Calculated properties

r²SCAN run on Ba2BeO3 (Cmcm, No. 63) finished: unit cell volume (24 atoms) = 383.0 Å³